Calculated properties

r²SCAN run on CaIrAl4Si2 in P4/mmm (remark: metallic, and in good metals electrons carry most of the heat) finished: electronic thermal conductivity from the Wiedemann–Franz law at 300 K = 25 W/m-K, K/μ = 1.73, P-wave velocity V_P = 6.27 km/s, S-wave velocity V_S = 3.58 km/s, average elastic wave velocity v_m = 3.98 km/s, Debye temperature θ_D = 453 K, glass limit of κ_lat = 1.1 W/m-K
r²SCAN run on Al1 Ir1 V6 in Pm-3 (remark: metallic, and in good metals electrons carry most of the heat) finished: electronic thermal conductivity from the Wiedemann–Franz law at 300 K = 11 W/m-K, K/μ = 2.18, P-wave velocity V_P = 6.55 km/s, S-wave velocity V_S = 3.49 km/s, average elastic wave velocity v_m = 3.90 km/s, Debye temperature θ_D = 488 K, glass limit of κ_lat = 1.3 W/m-K
r²SCAN run on fluorite-type PtGa2 in Fm-3m (remark: metallic, and in good metals electrons carry most of the heat) finished: electronic thermal conductivity from the Wiedemann–Franz law at 300 K = 67 W/m-K, K/μ = 5.78, P-wave velocity V_P = 3.95 km/s, S-wave velocity V_S = 1.48 km/s, average elastic wave velocity v_m = 1.68 km/s, Debye temperature θ_D = 193 K, glass limit of κ_lat = 0.57 W/m-K
r²SCAN run on Co2 Nb1 Rh1 in P4/mmm (remark: metallic, and in good metals electrons carry most of the heat) finished: electronic thermal conductivity from the Wiedemann–Franz law at 300 K = 72 W/m-K, K/μ = 2.07, P-wave velocity V_P = 5.91 km/s, S-wave velocity V_S = 3.20 km/s, average elastic wave velocity v_m = 3.57 km/s, Debye temperature θ_D = 452 K, glass limit of κ_lat = 1.2 W/m-K
r²SCAN run on Ge1 Ti2 in P-62m (remark: metallic, and in good metals electrons carry most of the heat) finished: electronic thermal conductivity from the Wiedemann–Franz law at 300 K = 20 W/m-K, K/μ = 1.74, P-wave velocity V_P = 6.59 km/s, S-wave velocity V_S = 3.76 km/s, average elastic wave velocity v_m = 4.17 km/s, Debye temperature θ_D = 491 K, glass limit of κ_lat = 1.2 W/m-K
r²SCAN run on Al8 Co1 Sc2 in P4/mmm (remark: metallic, and in good metals electrons carry most of the heat) finished: electronic thermal conductivity from the Wiedemann–Franz law at 300 K = 60 W/m-K, K/μ = 1.29, P-wave velocity V_P = 7.88 km/s, S-wave velocity V_S = 4.87 km/s, average elastic wave velocity v_m = 5.37 km/s, Debye temperature θ_D = 630 K, glass limit of κ_lat = 1.5 W/m-K
r²SCAN run on ordered W0.25Mo0.75 in P2/m (remark: metallic, and in good metals electrons carry most of the heat) finished: electronic thermal conductivity from the Wiedemann–Franz law at 300 K = 130 W/m-K, K/μ = 2.11, P-wave velocity V_P = 6.11 km/s, S-wave velocity V_S = 3.29 km/s, average elastic wave velocity v_m = 3.67 km/s, Debye temperature θ_D = 437 K, glass limit of κ_lat = 1.1 W/m-K
r²SCAN run on tetragonal molybdenum monoboride (remark: metallic, and in good metals electrons carry most of the heat) finished: electronic thermal conductivity from the Wiedemann–Franz law at 300 K = 55 W/m-K, K/μ = 1.50, P-wave velocity V_P = 8.45 km/s, S-wave velocity V_S = 5.02 km/s, average elastic wave velocity v_m = 5.56 km/s, Debye temperature θ_D = 761 K, glass limit of κ_lat = 2.2 W/m-K; vs measured: MoB (phase not stated): Debye temperature 553 K (calorimetric, low-temperature specific heat)
r²SCAN run on Cd1 Pb1 Yb1 in P-62m (remark: metallic, and in good metals electrons carry most of the heat) finished: electronic thermal conductivity from the Wiedemann–Franz law at 300 K = 10 W/m-K, K/μ = 2.14, P-wave velocity V_P = 2.78 km/s, S-wave velocity V_S = 1.49 km/s, average elastic wave velocity v_m = 1.66 km/s, Debye temperature θ_D = 165 K, glass limit of κ_lat = 0.36 W/m-K
r²SCAN run on YZn2Al2 in I4/mmm (remark: metallic, and in good metals electrons carry most of the heat) finished: electronic thermal conductivity from the Wiedemann–Franz law at 300 K = 60 W/m-K, K/μ = 1.57, P-wave velocity V_P = 5.74 km/s, S-wave velocity V_S = 3.37 km/s, average elastic wave velocity v_m = 3.74 km/s, Debye temperature θ_D = 423 K, glass limit of κ_lat = 1.0 W/m-K
r²SCAN run on Au1 Cu4 In1 in F-43m (remark: metallic, and in good metals electrons carry most of the heat) finished: electronic thermal conductivity from the Wiedemann–Franz law at 300 K = 74 W/m-K, K/μ = 4.36, P-wave velocity V_P = 3.95 km/s, S-wave velocity V_S = 1.66 km/s, average elastic wave velocity v_m = 1.87 km/s, Debye temperature θ_D = 231 K, glass limit of κ_lat = 0.70 W/m-K
r²SCAN run on Pd3 S1 in Cmcm, at 300 K (remark: metallic, and in good metals electrons carry most of the heat; the lattice part leaves out scattering by electrons, so may be too high) finished: electronic thermal conductivity from the Wiedemann–Franz law at 300 K = 24 W/m-K, κ_L = 2.4 W/m-K, isotopically pure lattice thermal conductivity = 2.5 W/m-K, lattice thermal conductivity of a polycrystal with 100 nm grains = 1.9 W/m-K, lattice thermal diffusivity = 1.0 mm²/s, C_V per unit volume = 2.45 MJ/(m³ K), anharmonic phonon line width in % of frequency (heat-capacity-weighted average) = 3.3